r2SCAN+rVV10 run on Na3BS3 (space group C2/c, no. 15) finished: density = 2.09 g/cc, ΔE vs. competing phases = -67 meV/atom, cohesive energy per atom = 3.83 eV per atom
r2SCAN+rVV10 run on Ac2BiO2 (space group Cmcm, no. 63) finished: density = 8.97 g/cc, cohesive energy per atom = 6.08 eV per atom, N(E_F) = 0.039 per eV per atom
r2SCAN+rVV10 run on a-Si0.82P0.18Ox (remark: a learned potential made the glass) finished: density = 2.31 g/cc
r2SCAN+rVV10 run on LaMgBi2 (space group P4/nmm, no. 129) finished: density = 8.10 g/cc, ΔE vs. competing phases = 48 meV/atom, cohesive energy per atom = 3.53 eV per atom, N(E_F) = 0.36 per eV per atom
DFT-r2SCAN run on CeN (space group Fm-3m, no. 225) finished: density = 7.81 g/cc, ΔE vs. competing phases = -163 meV/atom, cohesive energy per atom = 6.08 eV per atom, N(E_F) = 0.88 per eV per atom; vs experimental value: density 7.89 g/cm³ (cubic, 298 K), cohesive energy 293 kcal/mol (six-coordinate structure)
DFT-r2SCAN run on FeGa4 (space group Im-3m) finished: density = 6.53 g/cc, ΔE vs. competing phases = 5 meV/atom, cohesive energy per atom = 3.28 eV per atom, N(E_F) = 0.29 per eV per atom
r2SCAN+rVV10 run on a-La0.66Hf0.17Zr0.17Ox (remark: a learned potential made the glass) finished: density = 6.662 g/cc, modulus of elasticity = 96.538 GPa, ⟨CN_cation⟩ = 6.595, bond length averaged over all bonds = 2.365 Å, formation energy per atom = -3.725 eV per atom
r2SCAN+U run on CoCr3(PO4)6 (space group P1, no. 1) finished: density = 3.12 g/cc
DFT-r2SCAN run on Tl4CaO3 (space group Cc, no. 9) finished: density = 7.37 g/cc, ΔE vs. competing phases = 178 meV/atom, cohesive energy per atom = 3.50 eV per atom
r2SCAN+rVV10 run on HgSe (space group Pm, no. 6) finished: density = 7.31 g/cc, ΔE vs. competing phases = 88 meV/atom, cohesive energy per atom = 1.89 eV per atom; vs experimental value: HgSe (F-43m): cohesive energy 80 kcal/mol; HgSe (tiemannite, F-43m): density 8.39 g/cm³
DFT-r2SCAN run on antifluorite Mg2C finished: density = 2.53 g/cc, ΔE vs. competing phases = 161 meV/atom, cohesive energy per atom = 3.52 eV per atom; vs experimental value: density 2.503 g/cm³ (cubic)
DFT-r2SCAN run on Ti3ZnB4 (space group Pmmm, no. 47) finished: density = 5.17 g/cc, ΔE vs. competing phases = 14 meV/atom, cohesive energy per atom = 5.93 eV per atom, N(E_F) = 0.18 per eV per atom